DFT results

PBEsol gives AgF2H (P63/mmc) a static k value of 7.
r2SCAN gives tetragonal Al2 Se1 Sn1 (I$\bar{4}$2d) (under biaxial strain of +2% in the (110) plane) (remark: doubtful) a static k value of 15.